Calculated properties

According to DFT (r2SCAN), Na2ZnO2 [P21/c] has a ΔEf of -1.5 eV atom⁻¹. In the lab, Na2ZnO2 (phase not stated) shows a formation enthalpy of -188 kcal/mol (298 K).

According to DFT (PBE), hexagonal CuGaS₂ (copper gallium sulfide) [P6₃/mmc] has a conduction-band effective mass of 0.30 m_0. When CuGaS2 (I-42d) is measured, the electron mass is 0.13 m_e (phase-shift-difference).

At the MS2 level, ZrTi3C4 [Pm-3m] shows a calculated energy band gap of 0.0 eV.

According to Stillinger-Weber (force field), rhombohedral ordered Hg₀.₅Zn₀.₅Se₀.₅Te₀.₅ [R3m] has a V/N of 28 Å^3/atom.

According to hybrid DFT (HSE06), tetragonal ScOF (scandium oxyfluoride) [I4/mmm] has a calculated minimum direct energy gap of 5.31 eV and a theoretical density of 3.13 g/cm^3.

According to DFT (r2SCAN), tetragonal AgAs₂FeLi₂ [P4̄m2] has a maximum local magnetic moment of 3.25 μB, a saturation magnetic polarisation Js of 0.00 T and an energy of the lowest non-ferromagnetic order relative to the ferromagnetic state of -233 meV per magnetic atom.

At the r2SCAN, for the best-conducting or the mean polarisation level, Sr3Cu3Zn [R3m] shows a lowest plasmon energy (best-conducting or mean polarization) of 5.83 eV.

At the MACE-MPA-0 (machine-learned potential) level, the (112̄0) face of trigonal AlCuNi [P3m1] (6.6 Å thick) shows a γ_surf of 1.5 J/m2.